Calculated properties

Task: estimate the r2SCAN meta-GGA result for AgInTeSe in Pmm2.
Answer: unit cell volume 123.8 Å³, number of atoms in the cell 4 and volume per atom 30.95 Å³

Task: estimate the PET-OMAD-S (machine-learned potential) result for W2OsTe4 in P-1.
Answer: unit cell volume 348.9 Å³ and number of atoms in the cell 14

Task: estimate the r2SCAN+rVV10 result for LiAg2AsSe4 in I-4.
Answer: unit cell volume 394.4 Å³, number of formula units Z 2 and volume per atom 24.65 Å³

Q: What does vdW-DF-cx give for IrSbSe4 in C2/m?
A: The unit cell volume (Z = 2) is 276.2 Å³.